First-principles data

According to DFT-r2SCAN, AgAlS2 [P3m1] has a density of 4.50 g/cm³, an energy above competing phases of 74 meV/atom and a cohesive energy of 3.93 eV/atom. In experiments on AgAlS2 (chalcopyrite, I-42d), the density is 3.94 g/cm³.